Simulation summary

## Al1 In3 Sb4 (Fmm2, orthorhombic)
DFT (PBEsol) results
unit-cell volume (32 atoms): 1062 Å³

## C1 N1 Nb1 Zr1 (R3m, rhombohedral)
DFT-LDA results
unit-cell volume (hexagonal axes, 12 atoms): 136.2 Å³

## LaMg4Pd2 (P42/mnm)
r2SCAN meta-GGA results
unit-cell volume (14 atoms): 298.9 Å³

## GdMnFeSi2 (I-4m2)
HSE06 hybrid DFT results
remark: doubtful
unit-cell volume (Z = 2): 171.8 Å³
volume per atom: 17.18 Å³